First-principles data

LiGd2OsO6 (#14), 189Os Mössbauer parameters; r2SCAN; δ(Os) relative to the ¹⁸⁹Ir source -0.22 mm/s
OsOF3 (#63), 189Os Mössbauer parameters; r2SCAN+rVV10; δ(Os) relative to the ¹⁸⁹Ir source 0.36 mm/s
FeOsO4 (#109), 189Os Mössbauer parameters; r2SCAN; δ(Os) relative to the ¹⁸⁹Ir source -0.03 mm/s